Computed values

Calculations on CoPt₂Zn (space group I4/mmm, No. 139) with DFT-PBE yield a largest site-resolved magnetic moment of 1.87 μB, a saturation magnetic polarisation J_s of 0.46 T, an absolute spin polarisation at the Fermi level of 65 % and a lowest energy among non-FM spin configurations, referenced to FM of 68 meV per magnetic atom.
With DFT-r2SCAN, we obtain for Ca3Mn2Ni7 (space group R-3m) a largest site-resolved magnetic moment of 3.61 μB, a saturation magnetic polarisation J_s of 0.65 T, an absolute spin polarisation at the Fermi level of 43 % and a lowest energy among non-FM spin configurations, referenced to FM of 13 meV per magnetic atom.
Calculations on double perovskite La₂FeIrO₆ with DFT-r2SCAN yield a largest site-resolved magnetic moment of 3.78 μB, a saturation magnetic polarisation J_s of 0.00 T and a lowest energy among non-FM spin configurations, referenced to FM of -22.4 meV per magnetic atom.
Calculations on TaBr₂F₂ (space group P2₁/c, No. 14) with r2SCAN+rVV10 yield a largest site-resolved magnetic moment of 0.31 μB, a saturation magnetic polarisation J_s of 0.00 T and a lowest energy among non-FM spin configurations, referenced to FM of -0.9 meV per magnetic atom.
Calculations on Cr₂O(PO₄) (space group C2/c, No. 15) with r2SCAN+U yield a largest site-resolved magnetic moment of 3.05 μB, a saturation magnetic polarisation J_s of 0.00 T and a lowest energy among non-FM spin configurations, referenced to FM of -96 meV per magnetic atom.
With r2SCAN+U, we obtain for Cs4NiO5 (space group C2/m) (remark: the magnetic order is undecided) a largest site-resolved magnetic moment of 0.79 μB, a saturation magnetic polarisation J_s of 0.05 T and a lowest energy among non-FM spin configurations, referenced to FM of 0.0 meV per magnetic atom.
With r2SCAN+rVV10, we obtain for CrB₂O₃F₂ (space group C2/m, No. 12) a largest site-resolved magnetic moment of 3.20 μB, a saturation magnetic polarisation J_s of 0.00 T and a lowest energy among non-FM spin configurations, referenced to FM of -3 meV per magnetic atom.
Calculations on GdRh₂B₂C (space group I4/mmm, No. 139) with DFT-r2SCAN (remark: the magnetic order is undecided) yield a largest site-resolved magnetic moment of 6.97 μB, a saturation magnetic polarisation J_s of 1.10 T, an absolute spin polarisation at the Fermi level of 2 % and a lowest energy among non-FM spin configurations, referenced to FM of 2 meV per magnetic atom.
Calculations on CsRe2P2 (space group I4/mmm) with r2SCAN+rVV10 (remark: the magnetic order is undecided) yield a largest site-resolved magnetic moment of 0.20 μB, a saturation magnetic polarisation J_s of 0.06 T, an absolute spin polarisation at the Fermi level of 6 % and a lowest energy among non-FM spin configurations, referenced to FM of 6 meV per magnetic atom.
With r2SCAN+rVV10, we obtain for LiBaMn₃N₃ (space group P4/nmm, No. 129) a largest site-resolved magnetic moment of 3.28 μB, a saturation magnetic polarisation J_s of 0.00 T and a lowest energy among non-FM spin configurations, referenced to FM of -657 meV per magnetic atom.
With DFT-PBE, we obtain for LiLaGdTe3 (space group Cmcm) a largest site-resolved magnetic moment of 6.82 μB, a saturation magnetic polarisation J_s of 0.00 T, an absolute spin polarisation at the Fermi level of 0.0 % and a lowest energy among non-FM spin configurations, referenced to FM of -5 meV per magnetic atom.
With DFT-r2SCAN, we obtain for Sr₄SnRu₃O₁₂ (space group P2₁/c, No. 14) a largest site-resolved magnetic moment of 1.13 μB, a saturation magnetic polarisation J_s of 0.28 T, an absolute spin polarisation at the Fermi level of 100 % and a lowest energy among non-FM spin configurations, referenced to FM of 43 meV per magnetic atom.
With r2SCAN+rVV10, we obtain for KFe₂Se₂ (space group C2/m, No. 12) a largest site-resolved magnetic moment of 3.02 μB, a saturation magnetic polarisation J_s of 0.00 T and an absolute spin polarisation at the Fermi level of 0.0 %.
Calculations on Nb2FeB2 (space group P4/mbm) with DFT-PBE yield a largest site-resolved magnetic moment of 1.85 μB, a saturation magnetic polarisation J_s of 0.00 T, an absolute spin polarisation at the Fermi level of 0.0 % and a lowest energy among non-FM spin configurations, referenced to FM of -32 meV per magnetic atom.
Calculations on BaSrMn₂As₄ (space group Pmn2₁, No. 31) with DFT-r2SCAN yield a largest site-resolved magnetic moment of 3.93 μB, a saturation magnetic polarisation J_s of 0.00 T, an absolute spin polarisation at the Fermi level of 0.0 % and a lowest energy among non-FM spin configurations, referenced to FM of -466 meV per magnetic atom.
With DFT-PBE, we obtain for TiV (space group Fd3̄m, No. 227) a largest site-resolved magnetic moment of 0.78 μB, a saturation magnetic polarisation J_s of 0.00 T, an absolute spin polarisation at the Fermi level of 0.0 % and a lowest energy among non-FM spin configurations, referenced to FM of -11 meV per magnetic atom.